Simulation summary

Al2PtBr8 in #12 by r²SCAN+rVV10 → VB1–VB2 splitting 0.00 eV
Sr2LaZn3 in Cmmm by DFT-r2SCAN → wavelength of the reflectance dip 610 nm, reflectivity at the dip 59 %
Nb2SmK3O8 in #164 by DFT-r2SCAN → electron density-of-states effective mass 1.8 mₑ, effective density of states in the conduction band at 300 K 6e+19 cm^-3, splitting between the lowest and second-lowest conduction bands 0.00 eV, effective mass (holes) 5.0 mₑ, hole density-of-states effective mass 11 mₑ, effective DOS N_v (T = 300 K) 8.7e+20 cm^-3
Sc7Ni2Ga in Cmc21 by DFT-r2SCAN → mass per unit volume 4.02 g/cm^3, energy above the convex hull of competing phases 78 meV per atom, atomization energy per atom 4.35 eV per atom, Fermi-level density of states 0.97 per eV per atom
SnAl2Se4 in #87 by r²SCAN+rVV10 → effective mass of electrons 0.49 mₑ
Fm-3m NbN(100) on Fm-3m LiF(100) by r²SCAN+rVV10 (remark: this method failed a lab check: work of separation) → work of separation 0.44 J/m^2
MgScTiCSn in Pmmm, +0.75% uniaxial strain along [010] by DFT (LDA) → V/N 16 Å^3/atom
Ti3GeC2 MAX phase by DFT-r2SCAN → interband contribution to ε_2 at 3 eV 15, interband contribution to ε_2 at 5 eV 12
Cd4SSeTe2 in #65 by r²SCAN-L (remark: doubtful: it includes the strain energy of another functional's geometry) → formation energy from the elements -0.5 eV per atom
BiMgO2F in P4mm, at 300 K by r²SCAN+rVV10 → median phonon group velocity (heat-carrying modes, κ_max direction) 2.2 km s⁻¹, median lifetime of phonons carrying heat along the best-conducting direction 24 ps
a-Si0.9Al0.1O0.134N1.21 by r²SCAN+rVV10 (remark: a learned potential made the glass) → harmonic specific heat at 100 K 0.163 J g⁻¹ K⁻¹, harmonic specific heat at 150 K 0.315 J g⁻¹ K⁻¹, harmonic specific heat at 200 K 0.459 J g⁻¹ K⁻¹, harmonic specific heat at 250 K 0.585 J g⁻¹ K⁻¹, harmonic specific heat at 300 K 0.692 J g⁻¹ K⁻¹, harmonic specific heat at 400 K 0.853 J g⁻¹ K⁻¹
C7H12ClNO6 in #2 by r²SCAN+rVV10 → E_above_hull 110 meV per atom, atomization energy per atom 4.57 eV per atom, mass per unit volume 1.68 g/cm^3
Zr3Sm2Ge4 in #14 by DFT-r2SCAN → rigidity modulus 68 GPa, modulus of elasticity 168 GPa
WSCl4 (tungsten sulfide tetrachloride) in #2 by HSE06+D3(BJ) → lowest zone-center optical phonon frequency (negative if imaginary) 43.59 cm^-1
Fr5Br4Cl in Immm by r²SCAN+rVV10 → occupation n_4p per Br atom 5.8, centre of gravity of the occupied Br 4p states with respect to the top of the valence band -0.33 eV, occupation n_3p per Cl atom 5.8, centre of gravity of the occupied Cl 3p states with respect to the top of the valence band -0.65 eV
Sn7TiO16 in #71, aluminum-for-titanium substitution by r²SCAN with HSE06 band edges (remark: further charges may be stable) → zero-phonon line (ZPL) for electron capture at q = 0 2.45 eV, relaxation energy for electron capture in charge state 0 1.05 eV, average phonon energy for electron capture in charge state 0 60 meV, lower bound on the Huang–Rhys factor S for electron capture in charge state 0 17.4, classical CC-diagram barrier to nonradiative electron trapping by a defect of charge 0 0.46 eV, free-to-bound emission peak (radiative electron capture, initial q = 0) 1.40 eV
M'-GdTaO4(010)/rhombohedral SnSb2Te4(0001) junction by r²SCAN+rVV10 → work of separation 0.361 J/m^2, shortest film–substrate distance 3.14 Å, dipole potential step across the interface 0.155 eV
GaZnON in #29, zinc vacancy by r²SCAN with HSE06 band edges → zero-phonon line (ZPL) for electron capture at q = -1 0.75 eV, relaxation energy for electron capture in charge state -1 0.65 eV, average phonon energy for electron capture in charge state -1 56 meV, lower bound on the Huang–Rhys factor S for electron capture in charge state -1 11.5, classical CC-diagram barrier to nonradiative electron trapping by a defect of charge -1 0.00 eV
NaS (disodium disulfide) in #2 by DFT-HSE06 → computed energy gap 2.7 eV
Au2La6ON in #14 by r²SCAN+rVV10 → free-carrier plasma frequency 2.15 eV, Fermi velocity v_F (rms) 2.64 ×10⁵ m/s, λ × ρ_0 31.4 ×10⁻¹⁶ Ω m², minimum plasma energy ħω_p 2.04 eV, max. plasma freq. 2.24 eV, resistivity–mean free path product along the best axis 28.3 ×10⁻¹⁶ Ω m²
CeRb3F7 in #8 by DFT-r2SCAN → electric field gradient V_zz at Ce 1.49 ×10²¹ V/m², (V_xx − V_yy)/V_zz at the Ce site 0.55
hexagonal Zr5Si3(0001)/InSe(0001) [P-6m2] junction by r²SCAN+rVV10 → shortest film–substrate distance 2.61 Å, dipole potential step across the interface -2.14 eV
Ca4SnTe5 in C2/m by DFT-r2SCAN → V/N 33 Å^3/atom
Mn2GeC(10-10) surface in #194 by DFT-PBEsol → surface energy per unit area 1.8 J/m^2
Er2SbO2 in #139, on the lattice of La2SbO2 by DFT-r2SCAN → net magnetization 1.2 μ_B/atom
Ni5Pd2Pt2 in C2/m by DFT-r2SCAN → V/N 13 Å^3/atom
AuGdTe2(001) surface in #12 by DFT-r2SCAN → surface energy per unit area 0.2 J/m^2
U2HfS6 in C2/m by r²SCAN+rVV10 → μ_0M 0.20 T, spin polarisation at the Fermi level 100 %
Li2IrSi3 in P63/mmc, (10-10) surface, 12.9 Å film by DFT-PBEsol → WF 3.8 eV
Cr3Co2O12 in #60 by r²SCAN+U → E_above_hull 64 meV per atom, mass per unit volume 3.18 g/cm^3
GaCoDy3Se7 in #173 by DFT-r2SCAN → energy separation to the next valence band of the same spin 0.00 eV
TaNbMo2 in Pmmm, -3% biaxial strain in the (010) plane by MACE-MPA-0 (machine-learned potential) → E(ε) − E(0) 34.02 meV per atom, mean in-plane normal stress in the tension-positive convention -11.47 GPa